DFT results

With r²SCAN, we obtain for Ca₃Ga₂N₄ [C2/c] a highest polar LO phonon frequency of 707 cm-1. Calculations on Mg3Sb2 [P-3m1] with r2SCAN and r2SCAN+rVV10 yield a highest polar LO phonon frequency of 269 cm-1.